| formula | space group | method | result |
|---|---|---|---|
| KRaAs | #62 | r²SCAN+rVV10 | mean Bader charge on potassium atoms 0.72 e; mean Bader charge on radium atoms 1.26 e; mean Bader charge on arsenic atoms -1.99 e |
| Sr6P3F | Cmc21 | r²SCAN+rVV10 | mean Bader charge on strontium atoms 1.31 e; mean Bader charge on phosphorus atoms -2.31 e; mean Bader charge on fluorine atoms -0.95 e |
| Ti3Te2 | #139 | r²SCAN+rVV10 | mean Bader charge on titanium atoms 0.70 e; mean Bader charge on tellurium atoms -1.05 e |
| LaSiP3 | #33 | DFT (r2SCAN) | mean Bader charge on lanthanum atoms 1.73 e; mean Bader charge on silicon atoms 2.15 e; mean Bader charge on phosphorus atoms -1.29 e |
| CdInF3 | #12 | r²SCAN+rVV10 | mean Bader charge on cadmium atoms 1.50 e; mean Bader charge on indium atoms 0.88 e; mean Bader charge on fluorine atoms -0.79 e |
| ordered Cd0.5Zn0.5SiAs2 | #82 | DFT (r2SCAN) | mean Bader charge on cadmium atoms 0.55 e; mean Bader charge on zinc atoms 0.62 e; mean Bader charge on silicon atoms 1.32 e; mean Bader charge on arsenic atoms -0.95 e |
| CeCoGa | #12 | DFT (r2SCAN) | mean Bader charge on cerium atoms 1.07 e; mean Bader charge on cobalt atoms -0.65 e; mean Bader charge on gallium atoms -0.42 e |
| Mg8Pt2Cu | #12 | DFT (r2SCAN) | mean Bader charge on magnesium atoms 1.45 e; mean Bader charge on platinum atoms -4.14 e; mean Bader charge on copper atoms -3.35 e |
| Pd3Ge | #62 | DFT (r2SCAN) | mean Bader charge on palladium atoms -0.18 e; mean Bader charge on germanium atoms 0.55 e |
| AgTa(PO4)2 | C2/m | DFT (r2SCAN) | mean Bader charge on silver atoms 0.73 e; mean Bader charge on tantalum atoms 3.17 e; mean Bader charge on phosphorus atoms 3.90 e; mean Bader charge on oxygen atoms -1.46 e |
| BaSr3Zn | #12 | DFT (r2SCAN) | mean Bader charge on barium atoms 0.65 e; mean Bader charge on strontium atoms 0.67 e; mean Bader charge on zinc atoms -2.39 e |
| CsKSiSe3 | #12 | r²SCAN+rVV10 | mean Bader charge on cesium atoms 0.80 e; mean Bader charge on potassium atoms 0.83 e; mean Bader charge on silicon atoms 2.22 e; mean Bader charge on selenium atoms -1.28 e |
| Li5CrF8 | Cmmm | r²SCAN+U | mean Bader charge on lithium atoms 0.92 e; mean Bader charge on chromium atoms 2.01 e; mean Bader charge on fluorine atoms -0.82 e |
| La8Cu2Au | #12 | DFT (r2SCAN) | mean Bader charge on lanthanum atoms 0.69 e; mean Bader charge on copper atoms -1.71 e; mean Bader charge on gold atoms -2.09 e |
| La3YN4 | #13 | DFT (r2SCAN) | mean Bader charge on lanthanum atoms 1.80 e; mean Bader charge on yttrium atoms 1.98 e; mean Bader charge on nitrogen atoms -1.85 e |
| AgTaO2F2 | P21/m | DFT (r2SCAN) | mean Bader charge on silver atoms 0.77 e; mean Bader charge on tantalum atoms 3.05 e; mean Bader charge on oxygen atoms -1.19 e; mean Bader charge on fluorine atoms -0.72 e |